DFT results

formula & symmetry & functional & result \\
\hline
intermetallic TaNi$_{5}$ & P$\bar{6}$2m, no. 189 & EAM (force field) & volume of the conventional unit cell (Z = 1) 69.76 Å³; volume per atom 11.63 Å³ \\
C$_{12}$H$_{18}$Cd$_{2}$Cl$_{4}$N$_{6}$S$_{2}$ & P$\bar{1}$, no. 2 & HSE06+D3(BJ) & volume of the conventional unit cell 524.5 Å³; number of atoms in the cell 44 \\